Simulation summary

| Formula | Symmetry | Method | Remark | Result |
|---|---|---|---|---|
| Mn$_3$Zn$_2$ | Cmcm | r²SCAN | - | unit cell volume 286.8 Å³; number of atoms in the cell 20; volume per atom 14.34 Å³ |
| Zr$_3$PtNi$_2$Zn$_3$ | P$\bar{6}$2m | SevenNet-0 (machine-learned potential) | - | unit-cell volume (Z = 1) 147.2 Å³ |
| ScHfCu$_4$Ga$_2$ | P4/mmm | LDA | doubtful: it relaxed to a cell whose proportions differ from the given one's by over 8% | unit-cell volume 113.3 Å³; number of atoms in the cell 8; volume per atom 14.16 Å³ |
| V2MoTi | Immm | r²SCAN | - | cell volume V (Z = 2) 116.8 Å³ |